Calculated properties

| Compound | Symmetry | System | Method | Frequency below which heat is carried in 100 nm grains (50%) [cm-1] | Frequency below which heat is carried in 100 nm grains (90%) [cm-1] |
|---|---|---|---|---|---|
| Ho2CuGe4O12 | P-1 | at 300 K | r²SCAN | 65 | 244 |
| Ba2PtZrO6 | Fm-3m | 300 K | r²SCAN | 91 | 277 |
| NiU2O6 | P321 | 600 K | r2SCAN+U | 57 | 135 |
| In2Te2Se | Cc | 300 K | r2SCAN+rVV10 | 28 | 55 |